HfZr<sub>5</sub>N<sub>6</sub> in C2/m (compare: mixture) was studied in LDA, where its LDA-calculated energy gap equals 0.00 eV.